Task: estimate the DFT-PBEsol result for NbMoSi2C4 (P3m1) (P3m1 order with 30% unlike pairs).
Answer: energy per atom referenced to the P3m1-ordered phase with 40% unlike pairs -56.99 meV/atom